DFT results

Q: What does DFT (r2SCAN) give for Bi<sub>6</sub>TaO<sub>12</sub> (R-3)?
A: The red-green coordinate a* minus yellow-blue coordinate b* is 1.2.

Task: estimate the r2SCAN+rVV10 result for CdSn2As2 (R-3m).
Answer: red-green coordinate a* minus yellow-blue coordinate b* 6.8

Q: What does DFT (r2SCAN) give for Mo6Fe7 (R-3m)?
A: The red-green coordinate a* minus yellow-blue coordinate b* is -2.9.

Task: estimate the DFT (PBEsol) result for A15 V<sub>3</sub>Ge (Pm-3n) (wavelength: 633, thickness: 10).
Answer: red-green coordinate a* minus yellow-blue coordinate b* 0.3